First-principles data

r2SCAN+SOC predicts that Cd2HgZn3S6 (#156) has a volume of 22.4 Å³/atom. DFT-r2SCAN predicts that a neutral Si vacancy defect (Vac_{Si}) (site 7 of 14) in ordered Sn0.0625Ge0.0625Si0.875 (#160) (48-atom supercell) has a mean outward shift of the defect site's first shell of neighbours of -0.252 Å and a largest shift of a host atom of 0.495 Å. the RPA on formation and cohesion (on r2SCAN's orbitals) gives CoScTe (#216) a cohesive energy by the RPA of 4.28 eV per atom. DFT-r2SCAN predicts that YMg3Pd4 (#123) has a width of hyperbolic range of 0.00 eV and a mean interband ε2 from 800 to 2500 nm of 41. r2SCAN+rVV10 gives Li3SmTe3 (#148) (remark: 4f levels left out) an energy above hull of 27 meV/atom, a density of 4.69 g/cm³ and a formation energy with spin-orbit coupling of -1.341 eV/atom. DFT-r2SCAN predicts that TaNb6Mo2 (#12) has a mean Bader basin volume (Ta) of 17.5 Å³, a mean Bader basin volume (Nb) of 16.9 Å³ and a mean Bader basin volume (Mo) of 18.9 Å³. r2SCAN shifted to the HSE06 gap predicts that GaVMo3S8 (R3m) has a theoretical onset above band gap of 0.00 eV, an onset of direct absorption at 10 per μm of 0.70 eV, a direct absorption at 589 nm of 23 per μm and an efficiency of an ideal solar cell 0.5 μm thick by direct absorption of 14.0 %. DFT-r2SCAN predicts that Ti2AgAu (#25) ((1+1) SL) has an energy of formation of -0.23 eV/atom. PET-OMAD-S (machine-learned potential) predicts that ordered Ga0.5Al0.5P0.25As0.75 (#156) (under uniaxial strain of +2% in the [0001] direction, other dimensions fixed) has an energy relative to the unstrained cell of 3.945 meV/atom and a uniaxial stress, positive in tension of 2.800 GPa. DFT-r2SCAN gives SrIr3Sn2 (#191) a shear modulus of 78.2 GPa, a Young's modulus of 199 GPa, a Poisson ratio of 0.27, a density of 12.3 g/cm³, a hydrostatic bulk modulus of 140 GPa and a universal anisotropy index of 0.17. DFT-r2SCAN predicts that BeB2O4 (#148) has a net moment of 0.00 μB/atom. r2SCAN+rVV10 predicts that C8H8HoNO9 (#2) has an elastic constant (C24) of 6.6 GPa, an elastic constant (C25) of -0.2 GPa, an elastic constant (C26) of -0.7 GPa, an elastic constant (C34) of -18.6 GPa, an elastic constant (C35) of 11.0 GPa and an elastic constant (C36) of -5.3 GPa. DFT-r2SCAN predicts that Heusler Co2TiGa has an absorption of a small sphere in water (400 to 700 nm) of 8.0 μm²/μm³ and an absorption of a small sphere in water (700 to 1350 nm) of 4.4 μm²/μm³. r2SCAN+rVV10 gives Cs2MnNp2S6 (#12) an energy above hull of 21 meV/atom, a cohesive energy of 4.67 eV/atom, a density of 4.99 g/cm³ and a formation energy with spin-orbit coupling of -1.641 eV/atom. DFT-r2SCAN gives Ca7Ni4Si13 (#83) an interband ε2 (0.5 eV) of 38, an interband ε2 (0.75 eV) of 33, an interband ε2 (1 eV) of 30, an interband ε2 (1.25 eV) of 27, an interband ε2 (1.5 eV) of 24 and an interband ε2 (2 eV) of 24. DFT-r2SCAN gives Mg2HfNb3N6 (#12) a theoretical band gap of 0.00 eV.